DFT results

formula  symmetry  case  method  remark  result
Zn2MnPN4  I-42m, no. 121  -  r²SCAN  -  ab-plane effective electron mass 0.33 m₀; electron m* (∥ c) 1.8 m₀
TiMnRuGa  F-43m, no. 216  -  r2SCAN with spin–orbit coupling  -  Ti orbital moment for magnetization along [1 −1 1] -0.010 μB; Ru orbital moment for magnetization along [110] 0.003 μB
Mg5Au3Sn  P63/mcm  -  r²SCAN  -  real part of the relative permittivity at 633 nm -25; imaginary part of the dielectric constant at a wavelength of 633 nm 15
CaTaIr  P4/nmm  -  DFT-LDA  -  ΔEf -0.38 eV/atom
monoclinic Ga2S3  Cc  -  r²SCAN  -  nearest-neighbour Ga–S distance 2.20 angstrom
Ba2Rh  P-3m1  (11-20) surface, 6.6 Å film  r²SCAN  -  surface energy 0.39 J m⁻²
SrYb2(PO4)2·2H2O  C2/m  -  r²SCAN  -  fraction of incident sunlight absorbed by an opaque specimen 92 %; fraction of daylight transmitted by a 10-nm-thick film 92 %; hyperbolic spectral bandwidth Δ(ħω) 0.00 eV; mean imaginary dielectric constant ε₂ due to interband transitions at wavelengths of 800 to 2500 nm 1.1
TiMn2B4  Immm, no. 71  -  r²SCAN  -  L* 78; CIELAB red-green coordinate a* 1; b* 5; C* value in CIELAB color space 5
Gd2Co3Ge5  C2/c, no. 15  -  r²SCAN  -  electronic DOS at the Fermi energy 0.32 per eV per atom
PbBi2Te2Se2  P2/m, no. 10  -3% strain applied along the [100] axis  r2SCAN+rVV10  -  cell parameter a 7.223 angstrom; b 4.364 angstrom; unit-cell edge length c 14.45 angstrom; crystal density 7.751 g/cm3; mean NN distance 2.987 angstrom; shortest Se–neighbor distance in the first coordination shell 2.814 angstrom
L10 VPt  -  -  r²SCAN  metallic, and in good metals electrons carry most of the heat  electronic thermal conductivity κe at 300 K estimated using the Wiedemann-Franz law 56 W m-1 K-1; B/G ratio 1.63; vl 5.31 km/s; transverse speed of sound 3.08 km/s; average sound speed v_avg 3.42 km/s; Debye temperature 421 K; theoretical minimum κL 1.1 W m-1 K-1
LaZnSbO  P4/nmm, no. 129  neutral antimony vacancy defect, antimony chemical potential at its upper limit  r²SCAN  -  E_f (unrelaxed) 2.01 eV